First-principles data

formula  symmetry  system  method  remark  result
copper molybdenum oxide (Cu$_2$MoO$_4$)  Fd-3m, cubic  -  r2SCAN with spin–orbit coupling  The undoped crystal's own electrons and holes change the coefficient by 10 μV/K or more up to 10¹⁸ per cm³ at 600 K and up to 10²⁰ at 900 K, and the second set's often at heavier doping and lower temperature too. Those values, of which some even have their sign reversed, hang on the gap, and on giving electrons and holes the same relaxation time. r2SCAN usually makes a gap too narrow. HSE06 gives these bands a gap of 1.94 eV  intrinsic electrical conductivity divided by the relaxation time at 600 K 0.0012 ×10¹⁸ per Ω m s; intrinsic electrical conductivity divided by the relaxation time at 900 K 0.055 ×10¹⁸ per Ω m s
radium ruthenium hydride (Ra$_2$RuH$_6$)  Fm-3m, cubic  (111) face  r2SCAN+rVV10  -  VBM depth below vacuum 2.6 eV
ordered Hf$_{0.75}$Ti$_{0.25}$Fe  P4/mmm, tetragonal  -  r2SCAN  metallic, and in good metals electrons carry most of the heat  ratio of bulk modulus to shear modulus 1.81; longitudinal speed of sound 5.05 km/s; S-wave velocity V$_S$ 2.85 km/s; mean acoustic wave velocity 3.17 km/s; Debye temperature 385 K; minimum lattice contribution to the thermal conductivity 1.0 W m⁻¹ K⁻¹
ordered Mg$_{0.5}$Cd$_{0.5}$Sc  Fm-3m, cubic  -  r2SCAN  -  formation energy -0.2 eV atom⁻¹
lanthanum palladium silicide (La$_2$PdSi$_2$)  C2/m, monoclinic  -  r2SCAN  -  real part of the dielectric constant at a wavelength of 633 nm 4.3; Im(ε) at 633 nm 17
MnFe3  P4/mmm  -  WC  -  mean density of states in a window of roughly ±0.2 eV centred on E$_F$ 1.016 states/eV per atom; average band velocity magnitude at E$_F$ 2.526 10⁵ m/s; spin polarization near E$_F$ 41.52 %; largest single-site spin moment (m$_{max}$) 2.267 Bohr magnetons
La3NiAl2O9  P321  -  r2SCAN+U  -  Al 3p PDOS per atom integrated over occupied states 0.6; mean energy of the filled aluminum 3p states measured from the Fermi level -4.48 eV; O 2p PDOS per atom integrated over occupied states 5.0; mean energy of the filled oxygen 2p states measured from the Fermi level -2.81 eV
ML GaSe on a Co(0001) electrode  -  -  r2SCAN+rVV10  -  work of adhesion W$_{adh}$ for rigid separation 0.803 J/m^2; monolayer–substrate separation 2.378 Å; work function Φ of the contact 5.114 eV; ΔE$_{vac}$ on adding the sheet -1.068 eV
tantalum boride (Ta$_2$B)  I4/m, tetragonal  -  r2SCAN  -  incompressibility 258 GPa
Mn$_3$Fe intermetallic  Cmmm, orthorhombic  -  r2SCAN  -  worst-axis resistivity scaling figure of merit ρ$_0$ × λ 28.7 ×10⁻¹⁶ Ω m²
CuGeO$_3$  R-3, rhombohedral  copper vacancy hopping, ion charge: 2, path: the easiest that leads in all three directions  r2SCAN on a learned potential's paths  -  3D migration barrier 1.94 eV
strontium mercury bromide (Sr$_3$HgBr$_8$)  R-3m, rhombohedral  -  r2SCAN+rVV10  -  in-plane (ab) hole effective mass 3.9 m0; hole effective mass along c 1.3 m0